TiCo<sub>2</sub>Si<sub>2</sub> (I4/mmm, #139) | BLYP | computed band-gap energy 0.00 eV
ordered PbZr<sub>0.75</sub>Ti<sub>0.25</sub>O<sub>3</sub> (Pm, #6) | HSE06 | computed band-gap energy 3.92 eV